{"compound": "scheelite-type YVO4", "space_group": "I41/a", "method": "r2SCAN", "cell volume (Z = 4) [Å³]": 283.8, "volume per atom [Å³]": 11.83}
{"compound": "HgSe3Sn2", "space_group": "No. 15", "method": "r²SCAN+rVV10", "cell volume V [Å³]": 651.4, "number of formula units Z": 4}
{"compound": "Rb2CaZnF6", "space_group": "Fm-3m", "method": "r²SCAN+D4", "cell volume [Å³]": 619.0, "number of atoms in the cell": 40}
{"compound": "Co3Pd", "space_group": "No. 166", "method": "EAM (force field)", "volume of the unit cell (hexagonal axes, 12 atoms) [Å³]": 147.4}
{"compound": "BBeBiH2O5", "space_group": "No. 1", "method": "r2SCAN", "conventional cell volume (10 atoms) [Å³]": 94.70, "volume per atom [Å³]": 9.470}
{"compound": "AsCa3N", "space_group": "No. 221", "method": "PBE", "cell volume (Z = 1) [Å³]": 108.5, "volume per atom [Å³]": 21.71}
{"compound": "Sr2AgSn", "space_group": "P21/m", "method": "r2SCAN", "volume of the unit cell [Å³]": 269.0, "number of formula units Z": 2, "volume per atom [Å³]": 33.63}
{"compound": "Cd4S2SeTe", "space_group": "No. 115", "method": "PET-OMAD-S (machine-learned potential)", "unit cell volume [Å³]": 222.1, "number of formula units Z": 1, "volume per atom [Å³]": 27.76}
{"compound": "BiTe2Tl", "space_group": "No. 166", "method": "SevenNet-0 (machine-learned potential)", "cell volume (hexagonal axes, 12 atoms) [Å³]": 436.3, "volume per atom [Å³]": 36.35}
{"compound": "Pb3ZnSTe3", "space_group": "Amm2", "method": "HSE06", "volume of the conventional unit cell [Å³]": 517.6, "number of formula units Z": 2}
{"compound": "Ga3In3As2Sb4", "space_group": "Cm", "method": "PBE+D3(BJ)", "unit cell volume (24 atoms) [Å³]": 721.8, "volume per atom [Å³]": 30.08}
{"compound": "As4Ga3In2Sb", "space_group": "No. 160", "method": "PBEsol", "conventional cell volume (hexagonal axes, 30 atoms) [Å³]": 782.8, "volume per atom [Å³]": 26.09}
{"compound": "PtSe8SnZr2", "space_group": "No. 156", "method": "HSE06+D3(BJ)", "conventional cell volume (12 atoms) [Å³]": 275.7}
{"compound": "L12 Pd3Y", "space_group": "No. 221", "method": "r2SCAN", "conventional cell volume [Å³]": 68.68, "number of formula units Z": 1}
{"compound": "SiZr3", "space_group": "No. 139", "method": "r2SCAN", "unit cell volume [Å³]": 162.2, "number of atoms in the cell": 8}
{"compound": "F6In2Zr", "space_group": "No. 164", "method": "rVV10", "unit cell volume [Å³]": 158.9, "number of atoms in the cell": 9}